DFT results

- orthorhombic ZrMoSi (Pnma): PBEsol+DMFT electronic heat capacity coefficient γ 3.957 mJ/(mol K²)
- LaCo2Sb2 (Fmmm): PBEsol+DMFT electronic heat capacity coefficient γ 44.795 mJ/(mol K²)
- monoclinic Pt$_{2}$Pd$_{2}$Ni$_{5}$ (C2/m): PBEsol+DMFT electronic heat capacity coefficient γ 97.92 mJ/(mol K²)
- TaCo (Pm-3m): PBEsol+DMFT (remark: not the ground state) electronic heat capacity coefficient γ 15.390 mJ/(mol K²)
- tetragonal RuCoCuGa (P4mm): PBEsol+DMFT electronic heat capacity coefficient γ 22.704 mJ/(mol K²)
- trigonal WVSi$_{2}$C$_{4}$ (P3m1): PBEsol+DMFT electronic heat capacity coefficient γ 7.184 mJ/(mol K²)
- (001) monoclinic Ti$_{2}$Cr$_{2}$C$_{3}$ surface (C2/m), 4.8 Å film: PBEsol+DMFT electronic heat capacity coefficient γ 16.282 mJ/(mol K²)
- SrPd2SnP (I4mm), +2.4% biaxial strain in the (001) plane, other dimensions held: PBEsol+DMFT electronic heat capacity coefficient γ 4.190 mJ/(mol K²)
- rhombohedral Fe$_{2}$Se$_{3}$ (R-3), on the lattice of Fe2S3: PBEsol+DMFT electronic heat capacity coefficient γ 19.930 mJ/(mol K²)
- tetragonal Ti$_{2}$VAu (P4/mmm): PBEsol+DMFT electronic heat capacity coefficient γ 13.064 mJ/(mol K²)
- hexagonal Be$_{5}$Ti (P6/mmm), on the lattice of Be5Zr: PBEsol+DMFT electronic heat capacity coefficient γ 6.876 mJ/(mol K²)
- tetragonal CaNiGeSi$_{2}$ (I4mm): PBEsol+DMFT electronic heat capacity coefficient γ 3.540 mJ/(mol K²)
- orthorhombic Zr$_{2}$RuSi$_{2}$ (Immm), +0.5% uniaxial strain along [001]: PBEsol+DMFT electronic heat capacity coefficient γ 6.870 mJ/(mol K²)
- CaRh3Ge2 (P6/mmm): PBEsol+DMFT electronic heat capacity coefficient γ 6.486 mJ/(mol K²)
- Sc2TiO (Cmmm), on the lattice of Sc2ZrO: PBEsol+DMFT electronic heat capacity coefficient γ 10.708 mJ/(mol K²)
- infinite-layer nickelate GdNiO$_{2}$, at 12 GPa: PBEsol+DMFT electronic heat capacity coefficient γ 18.152 mJ/(mol K²)